Computed values

| compound | symmetry | functional | result |
|---|---|---|---|
| Ti$_3$CrW$_2$N$_6$ | P$\bar{6}$ | PBEsol | conventional cell volume 120.5 Å³; number of atoms in the cell 12 |
| Hf$_3$SiC | Pm$\bar{3}$m | LDA | conventional cell volume (Z = 1) 81.90 Å³; volume per atom 16.38 Å³ |